## Pd2NiGa [Fmmm]
DFT (r2SCAN) results
remark: metallic, and in good metals electrons carry most of the heat
K/μ: 3.15
longitudinal sound velocity: 4.90 km s⁻¹
vt: 2.31 km s⁻¹
Debye sound velocity vD: 2.60 km s⁻¹
TD: 325 K
κL,min: 0.93 W/(m·K)